Computed values

orthorhombic Ca$_{3}$Mg$_{2}$In$_{3}$ (Immm) by PET-OMat-S (machine-learned potential) => cell volume V 432.1 Å³, number of formula units Z 2, volume per atom 27.01 Å³
tetragonal Co$_{4}$Pd$_{4}$PtCu$_{4}$ (I4/m) by PET-OMat-S (machine-learned potential) => cell volume V (26 atoms) 341.1 Å³, volume per atom 13.12 Å³
Th3P4-type La$_{3}$Te$_{4}$ by PBE => cell volume V (Z = 4) 910.3 Å³
HgMn(SCN)4 (I-4) by r²SCAN => cell volume V (28 atoms) 569.2 Å³
cubic NaAgTe (F$\bar{4}$3m) by SevenNet-0 (machine-learned potential) => cell volume V 333.6 Å³, number of atoms in the cell 12, volume per atom 27.80 Å³
trigonal HfTi$_{2}$Sn$_{3}$B$_{2}$O$_{9}$N$_{2}$ (P312) by r²SCAN => cell volume V (38 atoms) 607.2 Å³, volume per atom 15.98 Å³
orthorhombic Ba$_{4}$Ru$_{3}$O$_{15}$ (Cmc2$_{1}$) by r²SCAN => cell volume V (88 atoms) 1647 Å³
monoclinic Ga$_{5}$Ge$_{2}$ (P2$_{1}$/c) by r²SCAN => cell volume V 640.9 Å³, number of formula units Z 4
rhombohedral BiSb$_{3}$SeTe$_{5}$ (R3m) by r²SCAN+D3(BJ)-ATM => cell volume V (hexagonal axes, Z = 3) 976.7 Å³
HfTiO4 (P21) by PBEsol => cell volume V 121.7 Å³, number of atoms in the cell 12
rhombohedral Au$_{3}$NbSe$_{3}$Te (R3m) by HSE06 => cell volume V (hexagonal axes, Z = 3) 694.4 Å³
Cs2PdF3Br (Amm2) by r²SCAN => cell volume V 364.2 Å³, number of atoms in the cell 14, volume per atom 26.01 Å³
Sc3Ru2Au (Cmmm) by PBEsol => cell volume V (12 atoms) 200.4 Å³
cubic CaFe$_{3}$Ti$_{4}$O$_{12}$ (Im$\bar{3}$) by HSE06 => cell volume V (40 atoms) 413.2 Å³
Bi2CuO2Br3 (Cmcm) by vdW-DF3-opt2 => cell volume V (32 atoms) 700.8 Å³
cubic WAu (Pm$\bar{3}$m) by r²SCAN => cell volume V 33.18 Å³, number of formula units Z 1
rhombohedral NiAsO$_{3}$ (R3m) by PBEsol => cell volume V (hexagonal axes) 168.2 Å³, number of formula units Z 3
orthorhombic CoZnSn (Ama2) by r²SCAN+rVV10 => cell volume V (12 atoms) 198.4 Å³
defect chalcopyrite ZnAl$_{2}$Se$_{4}$ by r²SCAN+rVV10 => cell volume V 332.5 Å³, number of atoms in the cell 14
rhombohedral SrNbO$_{3}$ (R$\bar{3}$m) by MACE-MPA-0 (machine-learned potential) => cell volume V (hexagonal axes, 15 atoms) 203.6 Å³
tetragonal CaLaMg (I4mm) by r²SCAN => cell volume V 208.3 Å³, number of formula units Z 2
rhombohedral YSc$_{2}$Zr$_{2}$N$_{5}$ (R$\bar{3}$m) by r²SCAN => cell volume V (hexagonal axes, 30 atoms) 368.4 Å³, volume per atom 12.28 Å³
monoclinic ordered LiGaS$_{1.5}$Se$_{0.5}$ (C2) by r²SCAN+D3(BJ)-ATM => cell volume V 327.0 Å³, number of atoms in the cell 16
La2AlGe2 (Cmcm) by r²SCAN => cell volume V (Z = 4) 504.2 Å³, volume per atom 25.21 Å³